Computed values

ordered Cr₂Se₁.₅S₁.₅ (R3) by r2SCAN and PBEsol+U (remark: signs depend on the cell's orientation) → e11 component of the piezoelectric stress tensor 0.07 C/m², e14 component of the piezoelectric stress tensor 0.06 C/m², e15 component of the piezoelectric stress tensor 0.00 C/m², e22 component of the piezoelectric stress tensor -0.04 C/m², e31 component of the piezoelectric stress tensor 0.07 C/m², e33 component of the piezoelectric stress tensor -0.06 C/m²
BaSrMgAs₂ (Cmc2₁) by r2SCAN+rVV10 and r2SCAN (remark: signs depend on the cell's orientation) → e15 component of the piezoelectric stress tensor -0.04 C/m², e24 component of the piezoelectric stress tensor -0.44 C/m², e31 component of the piezoelectric stress tensor 0.04 C/m², e32 component of the piezoelectric stress tensor -0.24 C/m², e33 component of the piezoelectric stress tensor 0.21 C/m²
Tl2HgGeTe4 (I-42m) by r2SCAN+rVV10 and r2SCAN (remark: signs depend on the cell's orientation) → e14 component of the piezoelectric stress tensor 0.40 C/m², e36 component of the piezoelectric stress tensor 0.40 C/m²
CdAl₄As₄S (R3m) by DFT-r2SCAN (remark: signs depend on the cell's orientation) → e15 component of the piezoelectric stress tensor 0.03 C/m², e22 component of the piezoelectric stress tensor 0.01 C/m², e31 component of the piezoelectric stress tensor -0.02 C/m², e33 component of the piezoelectric stress tensor -0.12 C/m²
Al(IO₃)₃ (P6₃) by DFT-r2SCAN (remark: signs depend on the cell's orientation) → e14 component of the piezoelectric stress tensor -0.04 C/m², e15 component of the piezoelectric stress tensor 0.96 C/m², e31 component of the piezoelectric stress tensor 0.90 C/m², e33 component of the piezoelectric stress tensor 1.26 C/m²
Sr₃HfV₂O₉ (C2) by r2SCAN+U and HSE06 (remark: signs depend on the cell's orientation) → e14 component of the piezoelectric stress tensor 1.36 C/m², e16 component of the piezoelectric stress tensor 0.88 C/m², e21 component of the piezoelectric stress tensor 0.84 C/m², e22 component of the piezoelectric stress tensor 1.55 C/m², e23 component of the piezoelectric stress tensor 0.88 C/m², e25 component of the piezoelectric stress tensor 0.73 C/m²
ZnRuTaO₆ (P4₂nm) by r2SCAN and HSE06 (remark: signs depend on the cell's orientation) → e15 component of the piezoelectric stress tensor 0.50 C/m², e31 component of the piezoelectric stress tensor 0.76 C/m², e33 component of the piezoelectric stress tensor -0.42 C/m²
ordered Mg₀.₅Cd₀.₅SnP₂ (I-4) by r2SCAN+rVV10 and r2SCAN (remark: signs depend on the cell's orientation) → e14 component of the piezoelectric stress tensor 0.13 C/m², e15 component of the piezoelectric stress tensor 0.02 C/m², e31 component of the piezoelectric stress tensor 0.03 C/m², e36 component of the piezoelectric stress tensor 0.11 C/m²
MnIn₂GaO₆ (P1) by r2SCAN+U and HSE06 (remark: signs depend on the cell's orientation) → e21 component of the piezoelectric stress tensor -0.02 C/m², e22 component of the piezoelectric stress tensor -0.22 C/m², e23 component of the piezoelectric stress tensor -0.17 C/m², e24 component of the piezoelectric stress tensor -0.25 C/m², e25 component of the piezoelectric stress tensor -0.01 C/m², e26 component of the piezoelectric stress tensor 0.18 C/m²
In₅As₃S₃ (Pmm2) by r2SCAN+rVV10 and r2SCAN (remark: signs depend on the cell's orientation) → e15 component of the piezoelectric stress tensor -0.22 C/m², e24 component of the piezoelectric stress tensor -0.27 C/m², e31 component of the piezoelectric stress tensor 0.05 C/m², e32 component of the piezoelectric stress tensor -0.04 C/m², e33 component of the piezoelectric stress tensor 0.02 C/m²
Ni₂PdTiO₆ (R3) by r2SCAN+U and HSE06 (remark: signs depend on the cell's orientation) → e11 component of the piezoelectric stress tensor -0.06 C/m², e14 component of the piezoelectric stress tensor -0.61 C/m², e15 component of the piezoelectric stress tensor 1.14 C/m², e22 component of the piezoelectric stress tensor 0.42 C/m², e31 component of the piezoelectric stress tensor 0.32 C/m², e33 component of the piezoelectric stress tensor 1.33 C/m²
ordered AlAs₀.₅P₀.₅ (I-42d) by DFT-r2SCAN (remark: signs depend on the cell's orientation) → e14 component of the piezoelectric stress tensor 0.03 C/m², e36 component of the piezoelectric stress tensor 0.03 C/m²
MgBeO₂ (Pna2₁) by DFT-r2SCAN (remark: signs depend on the cell's orientation) → e15 component of the piezoelectric stress tensor -0.45 C/m², e24 component of the piezoelectric stress tensor -0.34 C/m², e31 component of the piezoelectric stress tensor -0.57 C/m², e32 component of the piezoelectric stress tensor -0.79 C/m², e33 component of the piezoelectric stress tensor 1.62 C/m²